Calculated properties

| Compound | Space group | Functional | ΔE<sub>f</sub> [eV/atom] |
|---|---|---|---|
| SrCaHf<sub>3</sub>O<sub>8</sub> | Cm | GGA-PBEsol | -3.40 |